CrTiSe4 [#10] by r2SCAN+rVV10 -> electronic density of states at the Fermi level N(EF) 0.37 per eV per atom